Computed values

monoclinic LiB₃O₅ in #4; r2SCAN+rVV10; unit cell volume 164.5 Å³; number of atoms in the cell 18
rhombohedral GaAl₃BAs₅ in #160; r2SCAN+D3(BJ)-ATM; unit cell volume (hexagonal axes, 30 atoms) 625.7 Å³